rhombohedral La₃Pt₈Sn (space group R3m, #160) was studied in r2SCAN, where its La 5d PDOS at EF (states/eV/La atom) equals 0.54, its La 4f PDOS at EF (states/eV/La atom) equals 0.070, its Pt 5d PDOS at EF (states/eV/Pt atom) equals 0.32, its Sn 5s PDOS at EF (states/eV/Sn atom) equals 0.031 and its Sn 5p PDOS at EF (states/eV/Sn atom) equals 0.64.